Computed values

The (010) surface of Tb2Si2O7 in P-1 (ending in O (out of 3 O) over O, 2 O (out of 3 O) and Si) was studied in r²SCAN (remark: 4f levels left out), where its filled surface states above valence top equals 0.37 eV, its empty surface states below conduction bottom equals 0.42 eV and its tensile surface stress averaged over directions equals 1.7 N/m.
Within HSE06, Sr12Ga14O33 in I-4 is found to have a calculated least direct gap of 2.39 eV and a calculated band gap with spin-orbit coupling of 2.38 eV.
indium gallium selenide (In<sub>7</sub>GaSe<sub>8</sub>) in #186 was studied in r²SCAN, where its calculated band gap equals 0.98 eV.
Within r²SCAN, bismuth magnesium gallium oxide (BiMgGa<sub>2</sub>O<sub>6</sub>) in #15 is found to have a field gradient Vzz (Bi) of -16.7 ×10²¹ V/m², a field gradient's asymmetry (Bi) of 0.78, a quadrupole coupling size (Bi) of 171 MHz, a highest NQR line (Bi) of 27.0 MHz, a field gradient Vzz (Mg) of -1.23 ×10²¹ V/m² and a field gradient's asymmetry (Mg) of 0.97.
Bi10Te3 in R-3m was studied in r2SCAN+D4, where its energy of formation equals -0.10 eV/atom.
Within HSE06 + spin-orbit coupling, hole transport in Cd<sub>4</sub>Te<sub>3</sub>Se in #215 is found to have a highest power factor over relaxation time (300 K) of 5.8 ×10¹⁰ W/(m K² s), a highest power factor over relaxation time (600 K) of 17 ×10¹⁰ W/(m K² s) and a highest power factor over relaxation time (900 K) of 32 ×10¹⁰ W/(m K² s).
MgGa4O7 in C2/c (at 300 K) was studied in r²SCAN, where its lattice thermal conductivity equals 6.6 W/(m K), its isotopically pure lattice thermal conductivity equals 6.7 W/(m K), its lattice thermal conductivity in 100 nm grains equals 4.5 W/(m K), its lattice thermal diffusivity equals 2.7 mm²/s, its isochoric heat capacity equals 2.47 MJ/(m³ K) and its heat capacity weighted anharmonic linewidth percent of frequency equals 1.4.
Within HSE06, strontium indium phosphide (SrIn<sub>2</sub>P<sub>2</sub>) in #194 is found to have a calculated least direct gap of 1.02 eV.
a-Sn–Ga–Zn–O (19.5 at.% Sn, 14 at.% Ga, 3.3 at.% Zn and 63.2 at.% O) was studied in r2SCAN+rVV10 (remark: a learned potential made the glass; this method failed its lab check; its conductivities tend to be low), where its Allen-Feldman thermal conductivity (600 K) equals 0.979 W/(m K).
Within r²SCAN, lanthanum cobalt silicide (La<sub>2</sub>CoSi<sub>3</sub>) in #191 (remark: metallic, and in good metals electrons carry most of the heat) is found to have a bulk over shear modulus of 1.27, a longitudinal sound speed of 5.63 km/s, a transverse sound speed of 3.49 km/s, a mean sound speed of 3.85 km/s, a Debye temperature of 415 K and a minimum lattice thermal conductivity of 0.92 W/(m K).
Ba<sub>2</sub>PtAu intermetallic in #225 was studied in r²SCAN, where its states at the Fermi level per eV per atom of its element (Ba 5d) equals 0.61, its states at the Fermi level per eV per atom of its element (Pt 5d) equals 0.10 and its states at the Fermi level per eV per atom of its element (Au 5d) equals 0.032.
Within r²SCAN, scandium ruthenium germanide (Sc<sub>3</sub>Ru<sub>2</sub>Ge) in #123 is found to have a volume of 17.0 Å³/atom.